First-principles data

In2Ga2N3As (space group R3m), Pb substituting for In (4-fold site), 1 in 8 by PBEsol -> density of states within about 0.4 eV of the Fermi level 0.126 states/eV per atom
intermetallic CrNi14Ga (space group P4/mmm), point defect Vac_Ni^0 (site 2 of 5), 32-atom host supercell by GAM -> density of states within about 0.4 eV of the Fermi level 1.367 states/eV per atom, spin polarisation near the Fermi level -44.30 %, net spin moment of the cell 18.97 μB, largest spin moment on one atom 2.622 μB
Ag4Cu4PO5 (space group P2/c), middle pair by LDA -> density of states within about 0.4 eV of the Fermi level 0.318 states/eV per atom
InBi (indium monobismuthide) (space group P2/m), 3/3 SL by PBEsol (remark: doubtful) -> density of states within about 0.4 eV of the Fermi level 0.462 states/eV per atom
vanadium molybdenum zirconium nitride (VMo5ZrN7) (space group R3m) by r2SCAN+rVV10 (remark: doubtful) -> density of states within about 0.4 eV of the Fermi level 0.529 states/eV per atom, spin polarisation near the Fermi level 1.00 %, largest spin moment on one atom 1.521 μB
SnMoTe4 (space group P-6m2), neutral Te-on-Sn antisite, 24-atom cell by HSE12s -> density of states within about 0.4 eV of the Fermi level 0.311 states/eV per atom
intermetallic ScMnAl (space group Imma), point defect Sc_Al^0, 36-atom host supercell by PBEsol (remark: doubtful) -> density of states within about 0.4 eV of the Fermi level 1.053 states/eV per atom, spin polarisation near the Fermi level 1.21 %, net spin moment of the cell 0.124 μB, largest spin moment on one atom 1.381 μB
perovskite LiNiH3, point defect O_H, 1 out of 24 by r2SCAN -> density of states within about 0.4 eV of the Fermi level 0.157 states/eV per atom
Ge4Si3C (space group Pm) by PBEsol -> density of states within about 0.4 eV of the Fermi level 0.170 states/eV per atom
scandium titanium bismuth antimonide (Sc2Ti2BiSb) (space group Cmmm) by PBEsol -> density of states within about 0.4 eV of the Fermi level 1.116 states/eV per atom, highest zone-centre vibration of the computed cell 264.7 cm⁻¹, energy relative to the I4mm order 1.935 meV/atom
molybdenum ruthenium rhodium silicide (MoRuRhSi) (space group I4/mmm) by r2SCAN+SOC -> density of states within about 0.4 eV of the Fermi level 0.383 states/eV per atom
titanium molybdenum niobium telluride (TiMo2NbTe8) (space group Pmm2) by BEEF-vdW -> density of states within about 0.4 eV of the Fermi level 0.669 states/eV per atom
hafnium titanium nitride (HfTi2N) (space group Cmc21) by BEEF-vdW -> density of states within about 0.4 eV of the Fermi level 0.796 states/eV per atom
intermetallic Pd8Al7Ir (space group P1), well-separated dopants by HSE06 -> density of states within about 0.4 eV of the Fermi level 0.308 states/eV per atom
Hf4SiN3 (space group P63/mmc), point defect C_N (site 1 of 2), 1 out of 18 by PBEsol (remark: doubtful: the k-mesh, or the interpolation on it, may be too coarse) -> density of states within about 0.4 eV of the Fermi level 0.340 states/eV per atom
intermetallic CrMnRh4Al2 (space group P4/mmm), point defect Ni_Cr, 1 out of 4 by r2SCAN -> density of states within about 0.4 eV of the Fermi level 0.426 states/eV per atom, spin polarisation near the Fermi level 54.99 %, net spin moment of the cell 28.17 μB, largest spin moment on one atom 3.933 μB
intermetallic Zr6Cr3CuIr2 (space group Cmmm) by r2SCAN+rVV10 -> density of states within about 0.4 eV of the Fermi level 0.684 states/eV per atom, spin polarisation near the Fermi level -41.06 %, largest spin moment on one atom 2.386 μB
niobium vanadium boride (NbV2B6) (space group R-3m) by r2SCAN -> density of states within about 0.4 eV of the Fermi level 0.419 states/eV per atom, energy of mixing from VB2 and NbB2 in the P6/mmm structure 35.66 meV/atom
2H-niobium(IV) sulfide, point defect Ce_Nb, Ce doping level: 25% by HSE06+D3(BJ) -> density of states within about 0.4 eV of the Fermi level 0.490 states/eV per atom
tantalum cobalt phosphide (Ta4CoP) (space group I422), point defect Ta_Co^0, 24-atom host supercell by PBEsol -> density of states within about 0.4 eV of the Fermi level 0.699 states/eV per atom
intermetallic In2SnBi2 (space group C2/m), point defect Al_Sn, Al doping level: 25% by PBEsol (remark: doubtful) -> density of states within about 0.4 eV of the Fermi level 0.468 states/eV per atom
intermetallic Pt6Mn5Cu (space group C2/m) by r2SCAN (remark: not the ground state) -> density of states within about 0.4 eV of the Fermi level 0.449 states/eV per atom, spin polarisation near the Fermi level -17.73 %, largest spin moment on one atom 4.148 μB
hafnium titanium vanadium oxide (HfTi2VO8) (space group C222) by LDA -> density of states within about 0.4 eV of the Fermi level 0.343 states/eV per atom, spin polarisation near the Fermi level 80.22 %, largest spin moment on one atom 0.708 μB
intermetallic Nb2RhAl3 (space group P63/mmc) by r2SCAN -> density of states within about 0.4 eV of the Fermi level 0.566 states/eV per atom
HfSeTe, neutral Se vacancy (site 2 of 3) in a sheet, 27-atom cell by PBEsol -> density of states within about 0.4 eV of the Fermi level 0.408 states/eV per atom
La3N2S (space group P-3m1), neutral C interstitial, 24-atom cell by r2SCAN+SOC -> density of states within about 0.4 eV of the Fermi level 0.223 states/eV per atom
intermetallic BaPt3 (space group C2/m) by PBEsol -> density of states within about 0.4 eV of the Fermi level 0.562 states/eV per atom
Cu2SiGeO6 (space group Pmm2) by LDA+U -> density of states within about 0.4 eV of the Fermi level 0.385 states/eV per atom
Nb2WCN2 (space group P-6m2) by OFR2 -> density of states within about 0.4 eV of the Fermi level 0.243 states/eV per atom
Ti3Cr3CN5 (space group P3m1) by AM05 -> density of states within about 0.4 eV of the Fermi level 0.643 states/eV per atom, spin polarisation near the Fermi level 37.43 %, largest spin moment on one atom 2.119 μB
intermetallic LaYMnRh2 (space group Pmmm), 1/1 SL by BEEF-vdW -> density of states within about 0.4 eV of the Fermi level 0.821 states/eV per atom, spin polarisation near the Fermi level -26.87 %, largest spin moment on one atom 3.693 μB
CdSn3Te4 (space group P4/mmm), Sb substituting for Sn (site 1 of 2), 1 in 12 by PBEsol (remark: doubtful) -> density of states within about 0.4 eV of the Fermi level 0.223 states/eV per atom